[r²SCAN+rVV10 with HSE06 band edges] Im-3m Nb(110) on F-43m ThNiSn(110) (remark: this method failed a lab check: a barrier's change between two metals on one substrate): Schottky barrier height for electrons = -0.07 eV, Schottky barrier height for holes = 0.30 eV
[r²SCAN+rVV10 with HSE06 band edges] ScB12(110) [Fm-3m] on a GeS(001) [Pnma] substrate (remark: this method failed a lab check: a barrier's change between two metals on one substrate): Schottky barrier height for electrons = 0.787 eV, Schottky barrier height for holes = 0.902 eV
[r²SCAN with HSE06 band edges] VPt3/ZnO(0001) interface (remark: this method failed its lab check): Schottky barrier height for electrons = -1.17 eV, Schottky barrier height for holes = 3.67 eV
[r²SCAN with HSE06 band edges] PdH/GaN(10-10) interface (remark: this method failed its lab check): Schottky barrier height for electrons = 1.20 eV, Schottky barrier height for holes = 1.95 eV
[r²SCAN with HSE06 band edges] Cd/SiGe(100) interface: Schottky barrier height for electrons = 0.928 eV, Schottky barrier height for holes = 0.107 eV
[r²SCAN with HSE06 band edges] ZrZn2/BP(001) interface (remark: this method failed its lab check): Schottky barrier height for electrons = 1.14 eV, Schottky barrier height for holes = 0.81 eV
[r²SCAN+rVV10 with HSE06 band edges] Mo(111) [Im-3m] on a ZnS(111)A [F-43m] substrate, lattice match 2 (remark: this method failed a lab check: a barrier's change between two metals on one substrate): Schottky barrier height for electrons = 0.916 eV, Schottky barrier height for holes = 2.49 eV
[r²SCAN with hybrid band edges] 4H-SiC–Ca2Sc2O5 interface (remark: a learned potential made the glass; this method failed a lab check: barrier for electrons): conduction band offset of the insulator with respect to the semiconductor = 0.270 eV
[r²SCAN with HSE06 band edges] Pd3B/AlP(110) interface (remark: this method failed its lab check): Schottky barrier height for electrons = 0.90 eV, Schottky barrier height for holes = 1.35 eV
[r²SCAN+rVV10 with HSE06 band edges] P21/m MoTe2(001) on P-3m1 BaMg2Sb2(0001), fit 2 (remark: this method failed a lab check: a barrier's change between two metals on one substrate): Schottky barrier height for electrons = 1.21 eV, Schottky barrier height for holes = -0.0477 eV
[r²SCAN+rVV10 with HSE06 band edges] YPt3(111) [Pm-3m] on a BN(0001) [P63/mmc] substrate (remark: this method failed a lab check: a barrier's change between two metals on one substrate): Schottky barrier height for electrons = 2.29 eV, Schottky barrier height for holes = 3.23 eV
[r²SCAN+rVV10 with HSE06 band edges] ML PdS2 in contact with Ag(100) (remark: this method failed a lab check: a barrier's change between two contacts, against spectra): Schottky barrier height for electrons = 0.46 eV, Schottky barrier height for holes = 1.777 eV
[r²SCAN+rVV10 with HSE06 band edges] Pa-3 PdAs2(100) on Fm-3m GeTe(100) (remark: this method failed a lab check: a barrier's change between two metals on one substrate): Schottky barrier height for electrons = 0.50 eV, Schottky barrier height for holes = -0.22 eV
[r²SCAN+rVV10 with HSE06 band edges] Pt(111) [Fm-3m] on a Ca4Bi2O(001) [I4/mmm] substrate (remark: this method failed a lab check: a barrier's change between two metals on one substrate): Schottky barrier height for electrons = 0.684 eV, Schottky barrier height for holes = 0.239 eV
[r²SCAN+rVV10 with HSE06 band edges] Pm-3m HoRh(111) on R-3m Ba3V2O8(0001) (remark: this method failed a lab check: a barrier's change between two metals on one substrate; 4f levels left out): Schottky barrier height for electrons = 0.496 eV, Schottky barrier height for holes = 4.85 eV
[r²SCAN+rVV10 with HSE06 band edges] Cu6Sn5(110) [C2/c] on an InI(111) [Cmcm] substrate (remark: this method failed a lab check: a barrier's change between two metals on one substrate): Schottky barrier height for electrons = 0.97 eV, Schottky barrier height for holes = 0.45 eV
[r²SCAN with HSE06 band edges] ScPd2Ga/3C-SiC(100) interface (remark: this method failed its lab check): Schottky barrier height for electrons = 0.70 eV, Schottky barrier height for holes = 1.52 eV
[r²SCAN with HSE06 band edges] Ti3AlC2/InGaP2(001) interface (remark: this method failed its lab check): Schottky barrier height for electrons = 0.59 eV, Schottky barrier height for holes = 1.15 eV
[r²SCAN with HSE06 band edges] CuZn/Ge(111) interface (remark: this method failed its lab check): Schottky barrier height for electrons = 0.47 eV, Schottky barrier height for holes = 0.18 eV
[r²SCAN with HSE06 band edges] Ta5B6/AlN(10-10) interface (remark: this method failed its lab check): Schottky barrier height for electrons = 2.56 eV, Schottky barrier height for holes = 3.05 eV
[r²SCAN+rVV10 with HSE06 band edges] ML PdS2 in contact with 1T-TaS2 (remark: this method failed a lab check: a barrier's change between two contacts, against spectra): Schottky barrier height for electrons = 1.16 eV, Schottky barrier height for holes = 1.08 eV
[r²SCAN+rVV10 with HSE06 band edges] Hf3Si2(100) [P4/mbm] on a ZnSiO3(110) [C2/c] substrate (remark: this method failed a lab check: a barrier's change between two metals on one substrate): Schottky barrier height for electrons = 1.24 eV, Schottky barrier height for holes = 4.31 eV
[r²SCAN with HSE06 band edges] TiSi/Si(110) interface (remark: this method failed its lab check): Schottky barrier height for electrons = 0.41 eV, Schottky barrier height for holes = 0.71 eV
[r²SCAN with HSE06 band edges] ScSi/Si(111) interface, with interfacial Zr (remark: this method failed its lab check): Schottky barrier height for electrons = 0.39 eV, Schottky barrier height for holes = 0.73 eV
[r²SCAN+rVV10 with HSE06 band edges] ZrSi(001) [Cmcm] on a BaS3(101) [P-421m] substrate (remark: this method failed a lab check: a barrier's change between two metals on one substrate): Schottky barrier height for electrons = 0.97 eV, Schottky barrier height for holes = 1.48 eV
[r²SCAN+rVV10 with HSE06 band edges] TiGe2(010) [Fddd] on a NdN(100) [Fm-3m] substrate (remark: this method failed a lab check: a barrier's change between two metals on one substrate; 4f levels left out): Schottky barrier height for electrons = -0.37 eV, Schottky barrier height for holes = 0.87 eV
[r²SCAN with HSE06 band edges] CoSi2/InAs(100) interface (remark: this method failed a lab check: a barrier's change between two contacts on one III–V crystal; this method failed a lab check: a barrier's change between two nitrides or other such compounds on Si or Ge): Schottky barrier height for electrons = -0.31 eV, Schottky barrier height for holes = 0.56 eV
[r²SCAN with HSE06 band edges] ErSi/Si(100) interface (remark: 4f levels left out): Schottky barrier height for electrons = 0.427 eV, Schottky barrier height for holes = 0.692 eV [expt.: ErSi on Si: Schottky barrier for electrons 0.28 eV (film, to inversion layer on p-type Si), Schottky barrier for holes 0.84 eV (p-type substrate)]
[r²SCAN+rVV10 with HSE06 band edges] Nb2AlC(0001) [P63/mmc] on a CaCd2Sb2(0001) [P-3m1] substrate (remark: this method failed a lab check: a barrier's change between two metals on one substrate): Schottky barrier height for electrons = 0.51 eV, Schottky barrier height for holes = 0.07 eV
[r²SCAN+rVV10 with HSE06 band edges] BaPd(010) [Cmcm] on a ZnSe2(100) [Pa-3] substrate (remark: this method failed a lab check: a barrier's change between two metals on one substrate): Schottky barrier height for electrons = 1.55 eV, Schottky barrier height for holes = 0.11 eV
[r²SCAN with HSE06 band edges] YSb/AlN(000-1) interface (remark: this method failed its lab check): Schottky barrier height for electrons = 1.95 eV, Schottky barrier height for holes = 3.66 eV
[r²SCAN with HSE06 band edges] Pt2Ga3 on GaN(000-1) (remark: this method failed its lab check): Schottky barrier height for electrons = 1.02 eV, Schottky barrier height for holes = 2.13 eV